DFT results

DFT-r2SCAN predicts that Ca₂SnO₂S₂ [C2/m, #12] has an electrons per atom (filled shells, Sn 5s) of 1.0, a band centre from the valence band top (filled shells, Sn 5s) of -7.52 eV, an electrons per atom (filled shells, Sn 5p) of 1.5, a band centre from the valence band top (filled shells, Sn 5p) of -5.00 eV, an electrons per atom (filled shells, O 2p) of 5.2 and a band centre from the valence band top (filled shells, O 2p) of -2.16 eV.
r2SCAN+rVV10 predicts that C₁₀H₁₁N₃O [Cc, #9] has an electrons per atom (filled shells, C 2p) of 2.8, a band centre from the valence band top (filled shells, C 2p) of -5.18 eV, an electrons per atom (filled shells, H 1s) of 0.7, a band centre from the valence band top (filled shells, H 1s) of -5.96 eV, an electrons per atom (filled shells, O 2p) of 4.7 and a band centre from the valence band top (filled shells, O 2p) of -3.21 eV.